Calculated properties

| Formula | Symmetry | Method | Volume of the unit cell [Å³] | Number of formula units Z |
|---|---|---|---|---|
| orthorhombic CoSbTe | Pmn21 | MACE-MPA-0 (machine-learned potential) | 127.2 | 2 |